## NbGeSb (#129)
r²SCAN results
product of resistivity and electron mean free path along the c direction: 58.34 10⁻¹⁶ Ω m²

## WMoIrPt intermetallic (#25)
rVV10 results
near-Fermi-level density of states (DOS, window half-width ≈ 0.2 eV): 0.561 states/eV per atom
⟨vF⟩: 4.859 10⁵ m/s

## niobium oxide dichloride (NbOCl2) (#5)
PBE results
volumetric mass density: 3.07 g cm⁻³
energy relative to competing phases: -43 meV per atom
E_coh: 5.10 eV/atom

## potassium triiodide (KI3) (#12)
PBE results
computed direct band gap: 0.93 eV